Simulation summary

GGA-PBE run on LaPt in Pnma finished: atomic volume = 26 Å³/atom
GGA-PBE run on TiCuGeAs in P4/nmm finished: magnetic moment = 0.0 Bohr magnetons per atom
GGA-PBEsol run on CoV4Te4 in I4/m (remark: the magnetic order is undecided) finished: magnetic moment = 0.1 Bohr magnetons per atom
r2SCAN meta-GGA run on PbGa2O4 in Ama2 finished: hole effective mass in the heaviest direction = 20.3 m_0, VB1–VB2 splitting at the VBM = 0.52 eV, minimum energy separation to the next conduction band for states near the CBM = 1.02 eV, minimum VB1–VB2 splitting over states near the VBM = 0.24 eV
r2SCAN meta-GGA run on Ni3InSnS2 in R-3m finished: electrical resistivity of a square nanowire 8 nm wide at 300 K (r2SCAN) = 32.6 uOhm cm
r2SCAN+rVV10 run on V8O7Cl2 in P-3m1 finished: magnetic moment = 0.0 Bohr magnetons per atom
GGA-PBE run on delta-triphosphorus pentanitride in C2/c finished: theoretical energy gap = 2.1 eV; vs experimental value: P3N5 (amorphous): optical gap = 5.1 eV (film, approximate value)
r2SCAN meta-GGA run on KRh4As3 in P4/mmm finished: calculated density = 7.42 g/cm^3, cohesive energy = 4.50 eV atom⁻¹, Fermi-level density of states = 0.51 per eV per atom
r2SCAN meta-GGA run on nickel trifluoride (NiF3) in P312 finished: ΔHf = -1.9 eV atom⁻¹
scattering in proportion to the density of states in r2SCAN with spin-orbit coupling run on rhombohedral Sb2Te3 in R-3m, temperature: 600 finished: thermopower of the undoped material at 600 K with DOS-proportional scattering = -15 μV/K
AM05+SOC run on SnPb2S3 in I4/mmm, +0.75% uniaxial strain along [001] finished: elastic strain energy = 0.563 meV/atom, uniaxial stress (+ tensile, − compressive) = 0.976 GPa
GGA-PBEsol run on K2PtBr4 in P4/mmm finished: lowest optical-branch frequency at the BZ center (negative for an imaginary mode) = 47.79 1/cm